Calculated properties

According to r²SCAN, ZrAl2Si (Cmcm, #63) has an electron-phonon coupling constant λ of 0.331 and an electrons' mean free path at 300 K of 8.593 nm.
At the r²SCAN level, CaMgAl (Imma, #74) shows an electron-phonon coupling constant λ of 0.368 and an electrons' mean free path at 300 K of 9.129 nm.
At the r²SCAN level, MgNiZn (Imma, #74) (on the lattice of MgIrZn) shows an electron-phonon coupling constant λ of 0.259 and an electrons' mean free path at 300 K of 12.03 nm.
At the GGA-PBEsol level, MgTiNi4 (F-43m) (on the lattice of MgHfNi4) shows an electron-phonon coupling constant λ of 0.173 and an electrons' mean free path at 300 K of 5.310 nm.
According to r²SCAN, W2VSi6 (Fmmm, #69) has an electron-phonon coupling constant λ of 0.207 and an electrons' mean free path at 300 K of 11.29 nm.
At the r²SCAN level, LaIrRh (Imma) shows an electron-phonon coupling constant λ of 0.315 and an electrons' mean free path at 300 K of 6.385 nm.